DFT results

crystal & space group & functional & bulk modulus [GPa] \\
\hline
Pd$_{6}$BC & P312, trigonal & PBEsol & 208 \\
Nb6Ni16Ge7 & Fm-3m & r²SCAN & 218 \\
In$_{5}$ScSr$_{4}$ & P4/mmm, tetragonal & r²SCAN & 36 \\
TeSeO$_{4}$ & P2$_{1}$, monoclinic & r²SCAN+rVV10 & 34 \\
Rh$_{4}$La$_{4}$O$_{11}$ & Pm, monoclinic & r²SCAN & 171 \\
TiOsIrIn & F-43m & r²SCAN & 238 \\
GaBe$_{2}$Ta$_{3}$C & F$\bar{4}$3m, cubic & r²SCAN & 201 \\
InAu$_{4}$Mg$_{2}$Y & R$\bar{3}$m, rhombohedral & r²SCAN & 82 \\
Os$_{3}$Ti$_{4}$ & R$\bar{3}$, rhombohedral & r²SCAN & 235 \\
ZrIn2 & I41/amd & r²SCAN & 91 \\
Sr3Fe2O4Cl2 & I4/mmm & r²SCAN+U & 75 \\
RbGaBiH & P3m1 & PBEsol & 23 \\